Computed values

Formula & Symmetry & Theory & Shear modulus μ [GPa] & E-modulus [GPa] \\
\hline
Fe3 P2 W1 & Pmn2$_{1}$ & r2SCAN & 109 & 283 \\